Q: What does Boltzmann equation in r2SCAN give for MgMnTe2 (I-42d, #122) (temperature: 300)?
A: The mean width of the phonons, as a share of their frequency, at 300 K by the Boltzmann equation in r2SCAN is 0.97 % and the share of the lattice thermal conductivity that is tunnelling between modes at 300 K by the Boltzmann equation in r2SCAN is 1.60 %.

Task: estimate the Boltzmann equation in r2SCAN+rVV10 result for CuAt (F-43m) (temperature: 300).
Answer: mean width of the phonons, as a share of their frequency, at 300 K by the Boltzmann equation in r2SCAN 5.02 %